First-principles data

When Bᵢ⁰ in RhZn₁₅ in #149 (simulation box of 48 atoms) is calculated with DFT-r2SCAN, the maximum host-atom displacement is 0.234 Å.

We ran DFT-r2SCAN on Oᵢ⁰ in Sr₃Au₄Cu₂ in #12 (simulation box of 27 atoms) and found that its maximum host-atom displacement is 0.368 Å.

When Hᵢ⁰ in CsPd₂F₅ in #15 (simulation box of 32 atoms) is calculated with DFT-r2SCAN, the maximum host-atom displacement is 1.400 Å.

When Bᵢ⁰ in InB₃N₄ in #156 (simulation box of 32 atoms) is calculated with DFT-r2SCAN, the maximum host-atom displacement is 0.548 Å.

When Wᵢ⁰ in ordered WS₀.₅Se₁.₅ in #44 (simulation box of 24 atoms) is calculated with r²SCAN+rVV10 (remark: doubtful: the cells may differ in a second way, such as a distortion that only some of them made, so their differences needn't come from the stated change), the maximum host-atom displacement is 0.930 Å.